{"formula": "KSbF6", "sg": "R-3", "xc": "DFT (r2SCAN)", "unit-cell volume (hexagonal axes) [Å³]": 357.4, "number of atoms in the cell": 24}
{"formula": "Y2AlAg", "sg": "#225", "xc": "DFT (r2SCAN)", "unit-cell volume [Å³]": 385.9, "number of formula units Z": 4}
{"formula": "HfNiSi4", "sg": "#12", "xc": "DFT (PBEsol)", "unit-cell volume [Å³]": 182.6, "number of atoms in the cell": 12}
{"formula": "pyrochlore lutetium dititanate", "sg": "#227", "xc": "DFT (r2SCAN)", "unit-cell volume (Z = 8) [Å³]": 999.7}
{"formula": "TiCuAl", "sg": "#107", "xc": "DFT (PBEsol)", "unit-cell volume (6 atoms) [Å³]": 84.47}
{"formula": "CuAu-ordered InGaP2", "sg": "P-4m2", "xc": "GFN1-xTB (tight binding)", "unit-cell volume (4 atoms) [Å³]": 96.26}
{"formula": "α-GaAgO2", "sg": "R-3m", "xc": "mBEEF", "unit-cell volume (hexagonal axes, 12 atoms) [Å³]": 145.9}
{"formula": "Sc5GaN6", "sg": "Pmmm", "xc": "DFT (r2SCAN)", "unit-cell volume [Å³]": 134.0, "number of atoms in the cell": 12}